r2SCAN+rVV10 run on Ba2Ca2SbAsO in I4mm, at 300 K finished: lattice thermal conductivity (kL) = 3.2 W/m-K, κL (isotopically pure) = 3.2 W/m-K, lattice thermal conductivity including grain-boundary scattering (100 nm grains) = 2.0 W/m-K, thermal diffusivity of the lattice = 2.3 mm²/s, volumetric heat capacity at constant volume = 1.38 MJ/(m³ K), specific-heat-weighted anharmonic phonon linewidth in percent of frequency = 2.4
r2SCAN run on MnMgBaS3 in Cmcm, at T = 300 K finished: κL,a = 2.0 W/m-K, lattice thermal conductivity along [010] = 1.5 W/m-K, κ_lat (c axis) = 1.3 W/m-K
r2SCAN+U run on Sr2FeAlO6 in P4/mmm, at 300 K (remark: metallic, and in good metals electrons carry most of the heat; the lattice part leaves out scattering by electrons, so may be too high) finished: lattice thermal conductivity (kL) = 7.3 W/m-K, κL (isotopically pure) = 7.3 W/m-K, lattice thermal conductivity including grain-boundary scattering (100 nm grains) = 5.6 W/m-K, thermal diffusivity of the lattice = 2.4 mm²/s, volumetric heat capacity at constant volume = 3.03 MJ/(m³ K), specific-heat-weighted anharmonic phonon linewidth in percent of frequency = 2.3
r2SCAN+rVV10 run on NdRbTe2 in R-3m, at T = 300 K finished: lattice thermal conductivity (kL) = 2.6 W/m-K, κL (isotopically pure) = 2.6 W/m-K, lattice thermal conductivity including grain-boundary scattering (100 nm grains) = 2.1 W/m-K, thermal diffusivity of the lattice = 2.5 mm²/s, volumetric heat capacity at constant volume = 1.05 MJ/(m³ K), specific-heat-weighted anharmonic phonon linewidth in percent of frequency = 1.5
r2SCAN run on GaO (gallium monoxide) in Immm, at T = 300 K finished: lattice thermal conductivity (kL) = 15 W/m-K, κL (isotopically pure) = 15 W/m-K, lattice thermal conductivity including grain-boundary scattering (100 nm grains) = 7.6 W/m-K, thermal diffusivity of the lattice = 6.0 mm²/s, volumetric heat capacity at constant volume = 2.47 MJ/(m³ K), specific-heat-weighted anharmonic phonon linewidth in percent of frequency = 4.1
r2SCAN+rVV10 run on HfIn3Y3Se8 in R-3m, at T = 300 K finished: lattice thermal conductivity (kL) = 0.79 W/m-K, κL (isotopically pure) = 0.80 W/m-K, lattice thermal conductivity including grain-boundary scattering (100 nm grains) = 0.70 W/m-K, thermal diffusivity of the lattice = 0.56 mm²/s, volumetric heat capacity at constant volume = 1.40 MJ/(m³ K), specific-heat-weighted anharmonic phonon linewidth in percent of frequency = 4.4
r2SCAN run on OsLi4H6 in R-3c, at T = 300 K finished: lattice thermal conductivity (kL) = 4.2 W/m-K, κL (isotopically pure) = 4.3 W/m-K, lattice thermal conductivity including grain-boundary scattering (100 nm grains) = 3.5 W/m-K, volumetric heat capacity at constant volume = 2.54 MJ/(m³ K)
r2SCAN run on Mg2SnSiN4 in I-42m, at 300 K finished: κL,a = 53 W/m-K, lattice thermal conductivity along [010] = 53 W/m-K, κ_lat (c axis) = 42 W/m-K
r2SCAN+rVV10 run on ZrS2 (zirconium disulfide) in R-3m, at T = 300 K finished: lattice thermal conductivity (kL) = 10 W/m-K, κL (isotopically pure) = 10 W/m-K, lattice thermal conductivity including grain-boundary scattering (100 nm grains) = 5.8 W/m-K, thermal diffusivity of the lattice = 6.2 mm²/s, volumetric heat capacity at constant volume = 1.62 MJ/(m³ K), specific-heat-weighted anharmonic phonon linewidth in percent of frequency = 4.4 [experiment: ZrS2 (P-3m1): thermal conductivity = 2.22 W/(m K)]
r2SCAN run on CoGa2S4 (cobalt thiogallate) in I-42m, at T = 300 K finished: lattice thermal conductivity (kL) = 18 W/m-K, κL (isotopically pure) = 18 W/m-K, lattice thermal conductivity including grain-boundary scattering (100 nm grains) = 7.9 W/m-K, thermal diffusivity of the lattice = 10 mm²/s, volumetric heat capacity at constant volume = 1.79 MJ/(m³ K), specific-heat-weighted anharmonic phonon linewidth in percent of frequency = 0.61
r2SCAN run on beta-molybdenum trioxide, at T = 600 K finished: κL,a = 2.4 W/m-K, lattice thermal conductivity along [010] = 2.4 W/m-K, κ_lat (c axis) = 4.5 W/m-K
r2SCAN run on Co2Ca4BaN4 in P4/ncc, at T = 300 K finished: lattice thermal conductivity (kL) = 4.0 W/m-K, κL (isotopically pure) = 4.1 W/m-K, lattice thermal conductivity including grain-boundary scattering (100 nm grains) = 2.7 W/m-K, thermal diffusivity of the lattice = 2.2 mm²/s, volumetric heat capacity at constant volume = 1.85 MJ/(m³ K), specific-heat-weighted anharmonic phonon linewidth in percent of frequency = 1.5
r2SCAN+U run on honeycomb layered Co2Na3SbO6, at T = 300 K finished: κL,a = 8.8 W/m-K, lattice thermal conductivity along [010] = 7.9 W/m-K, κ_lat (c axis) = 5.7 W/m-K
r2SCAN+rVV10 run on CaAgTaS4 in Cmcm, at 300 K finished: κL,a = 0.79 W/m-K, lattice thermal conductivity along [010] = 0.72 W/m-K, κ_lat (c axis) = 1.4 W/m-K
r2SCAN run on ZrPN3 in C2/c, at T = 600 K finished: κL,a = 4.2 W/m-K, lattice thermal conductivity along [010] = 3.5 W/m-K, κ_lat (c axis) = 5.7 W/m-K
r2SCAN+rVV10 run on ZrGeSeS3 in Cmc2_1, at T = 600 K finished: κL,a = 10 W/m-K, lattice thermal conductivity along [010] = 0.77 W/m-K, κ_lat (c axis) = 2.7 W/m-K
r2SCAN run on SrZnB2O5 in C2, at 300 K finished: lattice thermal conductivity (kL) = 3.1 W/m-K, κL (isotopically pure) = 3.1 W/m-K, lattice thermal conductivity including grain-boundary scattering (100 nm grains) = 2.3 W/m-K, thermal diffusivity of the lattice = 1.4 mm²/s, volumetric heat capacity at constant volume = 2.26 MJ/(m³ K), specific-heat-weighted anharmonic phonon linewidth in percent of frequency = 3.8
r2SCAN+U run on CoSrAs2O7 in P2_1/c, at T = 300 K finished: κL,a = 2.7 W/m-K, lattice thermal conductivity along [010] = 2.4 W/m-K, κ_lat (c axis) = 2.4 W/m-K
r2SCAN+rVV10 run on Zn2HgTe3 in Cc, at T = 300 K finished: lattice thermal conductivity (kL) = 1.7 W/m-K, κL (isotopically pure) = 1.7 W/m-K, lattice thermal conductivity including grain-boundary scattering (100 nm grains) = 0.98 W/m-K, thermal diffusivity of the lattice = 1.3 mm²/s, volumetric heat capacity at constant volume = 1.34 MJ/(m³ K), specific-heat-weighted anharmonic phonon linewidth in percent of frequency = 2.4
r2SCAN+U run on Sr3Mn2O6 in R-3c, at 600 K finished: lattice thermal conductivity (kL) = 3.0 W/m-K, κL (isotopically pure) = 3.0 W/m-K, lattice thermal conductivity including grain-boundary scattering (100 nm grains) = 2.5 W/m-K, thermal diffusivity of the lattice = 1.0 mm²/s, volumetric heat capacity at constant volume = 2.96 MJ/(m³ K), specific-heat-weighted anharmonic phonon linewidth in percent of frequency = 4.2
r2SCAN+rVV10 run on W2CrTe2Se4 in Pc, at T = 300 K (remark: metallic, and in good metals electrons carry most of the heat; the lattice part leaves out scattering by electrons, so may be too high) finished: lattice thermal conductivity (kL) = 22 W/m-K, κL (isotopically pure) = 23 W/m-K, lattice thermal conductivity including grain-boundary scattering (100 nm grains) = 10 W/m-K, thermal diffusivity of the lattice = 12 mm²/s, volumetric heat capacity at constant volume = 1.75 MJ/(m³ K), specific-heat-weighted anharmonic phonon linewidth in percent of frequency = 0.59
r2SCAN run on MoLuO4Cl in P-1, at T = 300 K finished: κL,a = 2.6 W/m-K, lattice thermal conductivity along [010] = 2.9 W/m-K, κ_lat (c axis) = 2.6 W/m-K
r2SCAN+rVV10 run on NdCsS2 in R-3m, at T = 300 K finished: κL,a = 3.8 W/m-K, lattice thermal conductivity along [010] = 3.8 W/m-K, κ_lat (c axis) = 2.6 W/m-K
r2SCAN+U run on GaNiO3 in P-1, at T = 600 K finished: lattice thermal conductivity (kL) = 6.3 W/m-K, κL (isotopically pure) = 6.3 W/m-K, lattice thermal conductivity including grain-boundary scattering (100 nm grains) = 4.7 W/m-K, thermal diffusivity of the lattice = 1.6 mm²/s, volumetric heat capacity at constant volume = 4.03 MJ/(m³ K), specific-heat-weighted anharmonic phonon linewidth in percent of frequency = 3.4
r2SCAN run on Zr2RuPdSb2 in I-42d, at 600 K finished: κL,a = 6.5 W/m-K, lattice thermal conductivity along [010] = 6.5 W/m-K, κ_lat (c axis) = 6.4 W/m-K
r2SCAN+U run on MgFeC2O6 in P-1, at T = 300 K finished: κL,a = 10 W/m-K, lattice thermal conductivity along [010] = 9.8 W/m-K, κ_lat (c axis) = 9.3 W/m-K
r2SCAN run on PtMgCa2O6 in P2_1/c, at T = 300 K finished: κL,a = 5.2 W/m-K, lattice thermal conductivity along [010] = 5.0 W/m-K, κ_lat (c axis) = 5.7 W/m-K
r2SCAN run on Sb3O4F in P2_1/c, at T = 600 K finished: lattice thermal conductivity (kL) = 0.88 W/m-K, κL (isotopically pure) = 0.88 W/m-K, lattice thermal conductivity including grain-boundary scattering (100 nm grains) = 0.82 W/m-K, thermal diffusivity of the lattice = 0.39 mm²/s, volumetric heat capacity at constant volume = 2.25 MJ/(m³ K), specific-heat-weighted anharmonic phonon linewidth in percent of frequency = 7.3
r2SCAN run on Sr3Li4Ge2N6 in C2/m, at T = 600 K finished: κL,a = 1.6 W/m-K, lattice thermal conductivity along [010] = 1.3 W/m-K, κ_lat (c axis) = 1.6 W/m-K
r2SCAN run on Ca2Ge7O16 in P-4b2, at 300 K finished: κL,a = 1.8 W/m-K, lattice thermal conductivity along [010] = 1.8 W/m-K, κ_lat (c axis) = 4.3 W/m-K
r2SCAN run on SrAlSiH in P3m1, at 600 K finished: lattice thermal conductivity (kL) = 4.5 W/m-K, κL (isotopically pure) = 4.5 W/m-K, lattice thermal conductivity including grain-boundary scattering (100 nm grains) = 3.4 W/m-K, thermal diffusivity of the lattice = 2.3 mm²/s, volumetric heat capacity at constant volume = 1.92 MJ/(m³ K), specific-heat-weighted anharmonic phonon linewidth in percent of frequency = 2.8
r2SCAN+U run on SrMn3(P2O7)2 in P21/c, at 300 K finished: κL,a = 2.5 W/m-K, lattice thermal conductivity along [010] = 2.1 W/m-K, κ_lat (c axis) = 2.5 W/m-K